According to r2SCAN+U+rVV10, Fe4O5Cl2 (space group Immm) has a net magnetic moment of 0.00 μB/formula unit.

According to r2SCAN+U, NaScVCl6 (sodium scandium vanadium chloride) (space group P-31c) has a net magnetic moment of 3.00 μB/formula unit.

At the r²SCAN level, DyPaO4 (dysprosium protactinium oxide) (space group P42/mmc) (remark: 4f moments left out) shows a net magnetic moment of 0.00 μB/formula unit.

At the r²SCAN level, CdSiN2 (space group Pna21) shows a net magnetic moment of 0.00 μB/formula unit.

According to r2SCAN+rVV10, Sr3Sc2O6 (strontium scandium oxide) (space group I4/mmm) has a net magnetic moment of 0.00 μB/formula unit.

At the r²SCAN level, CoGaO3 (cobalt gallium oxide) (space group C2/m) shows a net magnetic moment of 0.00 μB/formula unit.

According to HSE, MnCaSe2 (manganese calcium selenide) (space group R-3m) (remark: not the ground state) has a net magnetic moment of 5.0 μB/formula unit.

At the r²SCAN level, spinel ZnGa2O4 (space group Fd-3m) shows a net magnetic moment of 0.00 μB/formula unit.